Computed values

1. IrGe4 (P3121): r2SCAN mean on-site force constant Φii of Ir 247 N/m, mean on-site force constant Φii of Ge 129 N/m